r2SCAN+rVV10 run on Bi4Ge3O12(110) [I-43d] on top of CdS(110) [F-43m] finished: shortest distance across = 2.20 Å